compound  symmetry  system  theory  remark  result
Co2AlSi2  P-3m1  B_i defect  r2SCAN  with one Al atom pushed out of its site  volume change on inserting one B atom 0.0 Å³
kotulskite (PdTe)  P6_3/mmc  B_i defect  r2SCAN  -  volume change on inserting one B atom 20.0 Å³; change in total magnetization of the cell upon insertion of one B atom 0.00 μB